Calculated properties

compound & symmetry & theory & remark & onset of direct absorption at 1 per μm [eV] & calculated onset above band gap [eV] & onset of direct absorption at 10 per μm [eV] & direct absorption at 589 nm [per μm] & efficiency of an ideal solar cell 0.5 μm thick by direct absorption [%] \\
\hline
Li3(N2H4)(BH4)3 & P21 & r²SCAN shifted to the HSE06 gap & - & 7.89 & 0.32 & 8.41 & 0.00 & 0.0 \\
InSnVF6 & P1 & r²SCAN+U+rVV10 shifted to the HSE06 gap & - & 3.10 & 0.10 & 4.73 & 0.00 & 2.6 \\
C14H12N2O8 & P-1 & r²SCAN+rVV10 shifted to the HSE06 gap & - & 3.47 & 0.08 & 4.41 & 0.00 & 1.2 \\
LiMnInF$_6$ & P4$_2$nm & r²SCAN+U shifted to the HSE06 gap & - & 4.89 & 0.88 & 7.90 & 0.00 & 0.0 \\
CsTlFe$_2$Br$_8$ & P$\bar{1}$ & r²SCAN+U+rVV10 shifted to the HSE06 gap & - & 3.01 & 0.10 & 3.18 & 0.00 & 4.4 \\
Na$_2$Sn(PO$_4$)$_2$ & P$\bar{3}$ & r²SCAN shifted to the HSE06 gap & - & 6.49 & 0.67 & 6.88 & 0.00 & 0.0 \\
AgSbF$_6$ & P$\bar{3}$1c & r²SCAN shifted to the HSE06 gap & - & 4.12 & 0.33 & 5.24 & 0.00 & 0.0 \\
TlPO$_3$ & P2$_1$/c & r²SCAN shifted to the HSE06 gap & - & 5.51 & 0.47 & 5.75 & 0.00 & 0.0 \\
C$_{24}$H$_{20}$N$_6$O$_2$ & P$\bar{1}$ & r²SCAN+rVV10 shifted to the HSE06 gap & - & 2.78 & 0.04 & 4.41 & 0.00 & 3.4 \\
K$_3$BeH$_5$ & I4/mcm & r²SCAN shifted to the HSE06 gap & - & 5.03 & 0.02 & 6.06 & 0.00 & 0.0 \\
Rb2CaF4 & I4/mmm & r²SCAN shifted to the HSE06 gap & - & 8.14 & 0.07 & 9.01 & 0.00 & 0.0 \\
YSeF & P6$_3$/mmc & r²SCAN shifted to the HSE06 gap & - & 3.59 & 0.88 & 3.72 & 0.00 & 0.7 \\
Bi(BF4)3 & P63/m & r²SCAN shifted to the HSE06 gap & - & 8.16 & 0.21 & 8.24 & 0.00 & 0.0 \\
Ca2GaVO6 & P21/c & r²SCAN shifted to the HSE06 gap & - & 3.43 & 0.14 & 3.57 & 0.00 & 1.5 \\
ThRbBS4 & P2_1/m & r²SCAN shifted to the HSE06 gap & - & 3.43 & 0.24 & 3.90 & 0.00 & 1.3 \\
SrMg$_{30}$NiO$_{32}$ & P4/mmm & r²SCAN+U shifted to the HSE06 gap & - & 6.05 & 0.49 & 6.74 & 0.00 & 0.0 \\
Na$_4$Sc$_3$AsS$_8$ & R$\bar{3}$m & r²SCAN shifted to the HSE06 gap & - & 3.08 & 0.43 & 3.15 & 0.00 & 3.3 \\
TlCe(SO$_4$)$_2$ & R$\bar{3}$m & r²SCAN+U shifted to the HSE06 gap & - & 7.00 & 2.17 & 7.32 & 0.00 & 0.0 \\
GdNa3Br3Cl3 & R3 & r²SCAN+rVV10 shifted to the HSE06 gap & - & 5.79 & 0.27 & 7.03 & 0.00 & 0.0 \\
CsAc(HF$_2$)$_2$F$_2$ & C2/c & r²SCAN shifted to the HSE06 gap & - & 8.88 & 0.17 & 10.36 & 0.00 & 0.0 \\
TlLa(SeO3)2 & C2/c & r²SCAN shifted to the HSE06 gap & - & 4.95 & 0.03 & 5.31 & 0.00 & 0.0 \\
RbBa2Cr2Cl11 & I4/mmm & r²SCAN+U+rVV10 shifted to the HSE06 gap & - & 4.03 & 0.14 & 4.48 & 0.00 & 0.0 \\
Pr(HF)(BF$_4$)$_2$F & P2$_1$/m & r²SCAN shifted to the HSE06 gap & 4f levels left out & 10.17 & 0.18 & 10.50 & 0.00 & 0.0 \\
alpha-zirconium phosphate (Zr(HPO$_4$)$_2$·H$_2$O) & - & r²SCAN+rVV10 shifted to the HSE06 gap & - & 6.90 & 0.06 & 7.01 & 0.00 & 0.0 \\